First-principles data

amorphous Hf46Al35Zr19 oxide / r2SCAN (remark: a learned potential made the glass) / dielectric constant κ (static): 17.581
LaSeF (space group Pnma, orthorhombic) / r2SCAN+rVV10 / bulk modulus B$_{0}$: 63 GPa
Tl$_{3}$VSe$_{4}$ (space group I$\bar{4}$3m, cubic), small hole polaron / r2SCAN+rVV10 (remark: no self-trapped carrier was found) / trapping energy E$_{trap}$: 0.00 eV
MnGa2O4 (space group Fd-3m) / r2SCAN+U / largest spin magnetic moment in an atom-centered sphere: 4.05 Bohr magnetons [measured: ordered moment 3.6 μB (cubic, for Mn, 4.2 K)]
Gd$_{15}$Ti$_{9}$O$_{40}$ (space group Pm, monoclinic) / HSE06 / computed SOC-corrected band gap: 2.66 eV
Fe$_{2}$Si (space group Cmcm, orthorhombic) / r2SCAN / interband imaginary permittivity ε″ at 0.5 eV: 54 / interband imaginary permittivity ε″ at 0.75 eV: 31 / interband imaginary permittivity ε″ at 1 eV: 25 / interband imaginary permittivity ε″ at 1.25 eV: 22 / interband imaginary permittivity ε″ at 1.5 eV: 20 / interband imaginary permittivity ε″ at 2 eV: 16
Hf$_{2}$TaSSe$_{5}$ (space group Cm, monoclinic), atomically thin sheet, layer number N = 1 / rVV10 / energy of cleavage: 0.41 J m⁻²
Fe2NiPtN (space group #123) / r2SCAN / magnetic moment: 1.33 Bohr magnetons per atom
BaCaGaF$_{7}$ (space group P2/c, monoclinic), (010) slab, top layer half a plane of F, then 2 F / r2SCAN / surface energy: 0.58 J m⁻²
SbAsO$_{4}$ (space group P2$_{1}$/m, monoclinic), small hole polaron / r2SCAN+rVV10 / trapping energy E$_{trap}$: 0.35 eV / trap level above the valence band edge: 1.23 eV / distortion energy E$_{dist}$: 0.88 eV / hopping activation energy E$_{a}$: 0.14 eV
trigonal TiSe$_{2}$ (0001)/cubic RbCl (100) interface / r2SCAN+rVV10 (remark: this method failed a lab check: work of separation) / interface separation energy: 0.215 J m⁻²
α-Ga (100)/body-centered tetragonal In (101) interface / r2SCAN+rVV10 / interface separation energy: 1.07 J m⁻² / shortest interatomic distance across the interface: 2.83 angstrom / contact potential difference: 0.43 eV
LaAlTiO$_{5}$ (space group C2/c, monoclinic) / PBEsol (remark: doubtful) / orientationally averaged effective hole mass (harmonic average): 3.341 m0
MgZn$_{3}$O$_{4}$ (space group Cm, monoclinic) / r2SCAN (remark: without LO-TO splitting) / top zone-centre optical mode: 553 cm^-1
Rh2IrSe6 (space group C2/m) / r2SCAN / formation energy from the elements: -0.47 eV per atom
Pr3MnBi5 (space group P63/mcm) / r2SCAN+rVV10 / unscreened plasma energy of the conduction electrons: 3.33 eV / lowest principal unscreened plasma frequency: 2.22 eV / first (lowest) plasmon energy: 14.37 eV / solar absorptance α$_{s}$ (opaque): 44 % / fraction of daylight transmitted by a 10-nm-thick film: 21 % / width of the energy range where the principal components of Re ε differ in sign: 0.00 eV
Ruddlesden–Popper Cs$_{2}$SnI$_{2}$Cl$_{2}$ / HSE06+SOC / intrinsic carrier concentration at 900 K: 5.7e+14 cm⁻³
Re3Pt12Cu (space group P4/mmm), +1.5% shear strain between [001] and [100] / PBEsol / computed VBM–CBM gap: 0.00 eV
Mg2Cd2ZnTe5 (space group R3m), +3.38% shear strain between [0001] and [1-100] / PBEsol / average distance from each atom to its closest neighbor: 2.740 angstrom / minimum distance from Mg to its nearest neighbors: 2.766 angstrom / maximum distance from Mg to its first-shell neighbors: 2.798 angstrom
Cs$_{4}$Au$_{3}$Tl (space group Pmm2, orthorhombic) / r2SCAN / (ρλ)_max (worst transport axis): 678 ×10⁻¹⁶ Ω m²
SrYRh6B4 (space group Pmmm) / r2SCAN / Fermi-level density of states: 0.33 per eV per atom
diamond (C), Si-Sn pair (Si$_\text{C}$–Sn$_\text{C}$) / HSE06 / transition level ε(+/2+) measured from the VBM: 1.18 eV / transition level ε(+/2+) measured down from the CBM: 4.12 eV / transition level ε(0/+) measured from the VBM: 1.39 eV / transition level ε(0/+) measured down from the CBM: 3.91 eV
Pd3B (space group Pnma), neutral Pd vacancy, site 8d at 0.18 0.07 0.68, Pd-rich / r2SCAN / defect formation energy: 1.51 eV
FeAu$_{5}$ (space group C2/m, monoclinic) / r2SCAN / smallest gold–gold separation d$_{min}$: 2.81 angstrom / distance between the nearest iron and gold atoms: 2.82 angstrom